First-principles data

Formula; Space group; Theory; Lowest cell-doubling phonon frequency (r2SCAN, negative if imaginary) [cm⁻¹]; r2SCAN maximum zone-center phonon frequency without the nonanalytic correction [cm⁻¹]; Lowest Γ-point optical phonon frequency (r2SCAN, negative if imaginary) [cm⁻¹]; Mean phonon wavenumber at the r²SCAN level [cm⁻¹]; DFT-r2SCAN zero point energy [meV/atom]; Upper bound over lower bound of the lowest forbidden phonon frequency range (DFT-r2SCAN, 1 if there is none)
CuAu-ordered GaSb0.5As0.5; P-4m2, no. 115; r²SCAN+rVV10, harmonic; 48; 248; 66; 163; 30.3; 1